{"formula": "rhombohedral intermetallic Y2Hf2Rh3", "sg": "No. 166", "xc": "DFT-PBEsol", "cell volume V (hexagonal axes, 21 atoms) [Å³]": 433.9, "volume per atom [Å³]": 20.66}
{"formula": "hexagonal MoSSe", "sg": "No. 187", "xc": "PBE+D3(BJ)", "unit-cell volume (Z = 2) [Å³]": 110.8}
{"formula": "rhombohedral ordered Ga0.5In0.5As0.5Sb0.5", "sg": "No. 160", "xc": "PET-OMat-S (machine-learned potential)", "volume of the unit cell (hexagonal axes, 12 atoms) [Å³]": 357.7}
{"formula": "cubic NaTaO3", "sg": "Pm-3m", "xc": "DFT (LDA)", "cell volume V (Z = 1) [Å³]": 59.73}
{"formula": "monoclinic Ca2Cu2Ge2C", "sg": "No. 12", "xc": "DFT-PBEsol", "conventional cell volume [Å³]": 238.9, "number of atoms in the cell": 14}
{"formula": "9R-silicon carbide", "xc": "DFT-HSE06", "conventional cell volume (hexagonal axes, Z = 9) [Å³]": 185.0}
{"formula": "2H-VS2", "sg": "P63/mmc", "xc": "DFT (LDA)", "remark": "doubtful", "cell volume V [Å³]": 95.01, "number of atoms in the cell": 6, "volume per atom [Å³]": 15.84}
{"formula": "monoclinic Ni3GeBiS2", "sg": "No. 12", "xc": "r2SCAN+rVV10", "volume of the unit cell [Å³]": 467.6, "number of atoms in the cell": 28, "volume per atom [Å³]": 16.70}